Task: estimate the DFT (r2SCAN) result for BaMgRuGa2 in P4/mmm.
Answer: free-carrier plasma energy without interband screening 3.22 eV, lowest unscreened intraband plasma energy over electric-field directions 3.06 eV, lowest plasmon energy ħω_pl 11.86 eV, interband absorption onset energy 0.55 eV, percentage of solar radiation absorbed by an opaque slab 61 % and visible transmittance T_vis at a film thickness of 10 nm 33 %

Q: What does DFT (r2SCAN) give for MnCo5Tl6 in Cmmm (+2% biaxial strain in the (001) plane, other dimensions held)?
A: The density of states within about 0.4 eV of the Fermi energy is 0.639 states/eV per atom, the spin polarisation of the electronic states near the Fermi level is -46.47 % and the maximum local spin moment is 4.194 μ_B.

Task: estimate the DFT-PBEsol result for Pd substituting for Ir in PuIr3B2 in P6/mmm (1 in 18) (remark: doubtful).
Answer: density of states within about 0.4 eV of the Fermi energy 1.126 states/eV per atom, spin polarisation of the electronic states near the Fermi level 73.24 %, net spin magnetization integrated over the cell 30.12 μ_B and maximum local spin moment 4.798 μ_B

Task: estimate the r2SCAN, against HSE06's band edges result for Fe incorporated on the Al sublattice (Fe_Al) in AlN in Fm-3m, #225.
Answer: donor ionization energy ΔE_D from the conduction band edge 4.70 eV, acceptor level position above E_v 2.37 eV and distance of the deepest charge transition level from the closer band edge 2.37 eV

Q: What does DFT (r2SCAN) give for AgCuSe in Cmcm, #63?
A: The rms displacement of Se along the a axis at 298 K is 0.142 Å, the rms displacement of Se along the b axis at 298 K is 0.132 Å and the root-mean-square displacement of selenium along the c axis at 298 K is 0.142 Å.

Q: What does SevenNet-0 (machine-learned potential) give for LaNiCu2 in R-3m, #166 (remark: without LO-TO splitting)?
A: The ω_max(Γ) is 222 1/cm.

Task: estimate the DFT (r2SCAN) result for Ag2Au3Zn8 in C2/m.
Answer: free-carrier plasma energy without interband screening 7.04 eV, lowest unscreened intraband plasma energy over electric-field directions 5.89 eV, lowest plasmon energy ħω_pl 10.96 eV, −ε_1/ε_2 at 633 nm 1.3, percentage of solar radiation absorbed by an opaque slab 21 % and visible transmittance T_vis at a film thickness of 10 nm 23 %

Q: What does optB86b-vdW give for CsLiYTe3 in Cmcm, #63?
A: The magnetic moment is 0.0 μB per atom.

Task: estimate the r2SCAN+rVV10 result for FrK4Cl5 in Immm.
Answer: atomic volume 33 Å3/atom

Q: What does r2SCAN with HSE06 band edges give for a vacant Lu site (Vac_Lu) in Na2LuMoO4(PO4) in Ibca, #73 (remark: further charges may be stable)?
A: The emission linewidth at 300 K for electron capture by the -2 charge state is 0.77 eV.

Q: What does PBEsol+D3(BJ) give for antifluorite Mg2Si ((110) biaxial strain, ε = +3%)?
A: The E(ε) − E(0) is 15.35 meV atom⁻¹ and the average in-plane normal stress (+ tensile, − compressive) is 3.806 GPa.

Q: What does HSE06+SOC give for electrons in Cs3PtH5 in P4/mbm?
A: The S (600 K, doping 1e+18 cm⁻³) is -632 μV K⁻¹, the S (600 K, doping 1e+19 cm⁻³) is -434 μV K⁻¹, the S (600 K, doping 1e+20 cm⁻³) is -241 μV K⁻¹ and the S (600 K, doping 1e+21 cm⁻³) is -79 μV K⁻¹.

Q: What does DFT (r2SCAN) give for CdHCl in P21/c, #14?
A: The formation energy from the elements is -0.7 eV per atom.

Q: What does r2SCAN+rVV10 give for C8H10N2O2 in P21, #4?
A: The occupation n_2p per N atom is 3.7 and the centroid of the occupied N 2p PDOS (E_VBM = 0) is -5.18 eV.

Task: estimate the r2SCAN+SOC result for BiCuO3 in Pnma, #62 (remark: The undoped crystal's own electrons and holes change the coefficient by 10 μV/K or more up to 10¹⁸ per cm³ at 600 K and up to 10²⁰ at 900 K, and the second set's often at heavier doping and lower temperature too. Those values, of which some even have their sign reversed, hang on the gap, and on giving electrons and holes the same relaxation time. r2SCAN usually makes a gap too narrow).
Answer: S (undoped, 600 K) -143 μV K⁻¹ and S (undoped, 900 K) -70 μV K⁻¹

Task: estimate the DFT (r2SCAN) result for V6Pd2Au7N3 in P-3m1.
Answer: ρ_calc 13.06 g/cm^3, cohesive energy per atom 4.68 eV per atom and N(E_F) 0.476 per eV per atom